Simulation summary

formula, symmetry, case, functional, remark, result
SnVSe2, No. 187, -, DFT-r2SCAN, -, plasma frequency 3.87 eV; rms Fermi velocity 6.01 ×10⁵ m/s; resistivity times mean free path 25.1 ×10⁻¹⁶ Ω m²; lowest plasma frequency 1.96 eV; highest plasma frequency 4.54 eV; resistivity times mean free path along best axis 20.6 ×10⁻¹⁶ Ω m²
Ti4TaFe5, No. 123, -, DFT-r2SCAN, -, states at Fermi level with spin-orbit coupling 0.41 per eV per atom; cohesive energy with spin-orbit coupling 5.09 eV/atom
MgRh4Zn2Ga, P4/mmm, -, DFT-r2SCAN, -, width of hyperbolic range 0.00 eV; mean interband ε2 from 800 to 2500 nm 17
GaAl2N3, No. 9, -, WC, doubtful: it includes the strain energy of another functional's geometry, formation energy -1.13 eV/atom
BaYF5, No. 15, -, DFT-r2SCAN, -, mean phonon frequency (Ba) 107 cm-1; mean phonon frequency (Y) 201 cm-1; mean phonon frequency (F) 264 cm-1
ThRh2, No. 194, -, DFT-r2SCAN, "metallic, and in good metals electrons carry most of the heat", electronic thermal conductivity by Wiedemann Franz at 300 K 15 W/(m K); bulk over shear modulus 4.95; longitudinal sound speed 3.93 km/s; transverse sound speed 1.57 km/s; mean sound speed 1.77 km/s; Debye temperature 198 K; minimum lattice thermal conductivity 0.55 W/(m K)
4H-Ge, -, "Ge self-interstitial, under the most favorable growth conditions for the defect", r²SCAN with HSE06 band edges, further charges may be stable, formation energy with Fermi level in mid gap 3.21 eV
ZnAl2, No. 164, -, DFT-r2SCAN, -, permittivity at 633 nm (ε1) -46; permittivity at 633 nm (ε2) 28